DFT results

| Crystal | Symmetry | System | Functional | Remark | Result |
|---|---|---|---|---|---|
| rhombohedral UCr3Na3Se8 | R-3m | - | DFT-r2SCAN | - | net magnetization 0.37 T |
| orthorhombic TaLa2N3O | Immm | - | DFT-HSE06 | without LO-TO splitting | highest Γ-point phonon frequency 658 cm-1 |
| tetragonal CdAgCs2F6 | I4/mmm | - | DFT-r2SCAN | - | occupation n_2p per F atom 5.8; occupied F 2p band center relative to the valence band maximum -2.75 eV |
| monoclinic GeInF5 | C2/c | - | DFT-r2SCAN | without LO-TO splitting | highest Γ-point phonon frequency 560 cm-1 |
| orthorhombic CoCa2Si | Fmm2 | - | r²SCAN+rVV10 | - | magnitude of CQ(Co) 28.1 MHz; highest pure quadrupole resonance frequency of cobalt 5.84 MHz; EFG tensor eigenvalue Vzz for Si 4.40 ×10²¹ V/m²; Si quadrupolar asymmetry parameter ηQ 0.02 |
| CuTi2S4 | R-3m | - | DFT-r2SCAN | - | shear modulus 47 GPa |
| orthorhombic strontium plumbate(010) surface | Pnma | terminated by a half layer of O, with Pb beneath and, on the other side, terminated by a half layer of O, with SrO beneath | DFT-r2SCAN | - | mean specific surface energy 0.97 J/m²; energy of occupied surface states above the valence band maximum 0.97 eV; average isotropic surface stress (positive = tensile) 0.4 N/m |
| rhombohedral Na2KSbBr6 | R3 | - | r²SCAN+rVV10 | - | effective mass of holes in the a–b plane 10 m_e; c-axis hole effective mass 23 m_e |